Simulation summary

* Ge in Fm-3m: r²SCAN volume of the unit cell 76.12 Å³, number of atoms in the cell 4
* half-Heusler HfPtGe: r²SCAN volume of the unit cell 230.2 Å³, number of atoms in the cell 12, volume per atom 19.18 Å³
* VAsTe in Immm: PBEsol volume of the unit cell 222.9 Å³, number of formula units Z 4
* TlBiO$_2$ in C2/c: PBE volume of the unit cell (Z = 4) 393.8 Å³
* FrLi3I4 in Pm: r2SCAN+rVV10 volume of the unit cell 581.8 Å³, number of atoms in the cell 16
* Pb$_2$TiMnO$_6$ in P4/mmm: SevenNet-l3i5 (machine-learned potential) volume of the unit cell (Z = 1) 122.6 Å³
* CSe$_2$ in P4$_2$/mnm: rVV10 volume of the unit cell 176.3 Å³, number of atoms in the cell 6, volume per atom 29.39 Å³
* WMoPt2 in Cmmm: MS2 volume of the unit cell 119.9 Å³, number of formula units Z 2
* TaVB$_4$ in Immm: r²SCAN volume of the unit cell 102.8 Å³, number of formula units Z 2, volume per atom 8.570 Å³
* Li$_4$Ba$_3$As$_4$ in Immm: HSE06 volume of the unit cell 531.3 Å³, number of atoms in the cell 22
* Cd7Te6Br2 in P-4m2: r2SCAN+rVV10 volume of the unit cell (15 atoms) 509.1 Å³, volume per atom 33.94 Å³
* CaLuS$_2$ in R-3m: rev-vdW-DF2 volume of the unit cell (hexagonal axes) 247.7 Å³, number of formula units Z 3
* Cs2RbAg3As2 in R-3m: r2SCAN+rVV10 volume of the unit cell (hexagonal axes) 758.6 Å³, number of formula units Z 3
* NaMgF3 in Cmcm: r2SCAN+rVV10 volume of the unit cell (Z = 4) 215.0 Å³
* Rb$_2$CdGeTe$_4$ in I-42m: PET-OMAD-S (machine-learned potential) volume of the unit cell (16 atoms) 547.7 Å³
* Cs$_2$MnF$_2$Cl$_4$ in I4/mmm: MACE-MPA-0 (machine-learned potential) volume of the unit cell (Z = 2) 553.4 Å³
* ordered Hf$_{0.5}$Ti$_{0.5}$O$_2$ in P2$_1$: r²SCAN volume of the unit cell (12 atoms) 127.0 Å³
* Ca$_3$Bi$_2$Cl$_{12}$ in P312: r2SCAN+rVV10 volume of the unit cell (Z = 1) 485.4 Å³
* Cu3Au-type VPt$_3$: HSE06 volume of the unit cell 59.45 Å³, number of atoms in the cell 4
* ScTi$_4$S$_5$ in C2: r²SCAN volume of the unit cell 309.4 Å³, number of formula units Z 2, volume per atom 15.47 Å³
* CdCrO$_3$(SO$_4$) in P2$_1$: r²SCAN volume of the unit cell 328.6 Å³, number of atoms in the cell 20, volume per atom 16.43 Å³
* NbN in Fm-3m: MACE-MPA-0 (machine-learned potential) volume of the unit cell 88.15 Å³, number of formula units Z 4
* AlTe in R-3m: HSE06+D3 volume of the unit cell (hexagonal axes) 353.6 Å³, number of atoms in the cell 12
* BaUO3 in Pm-3m: r²SCAN volume of the unit cell (Z = 1) 88.45 Å³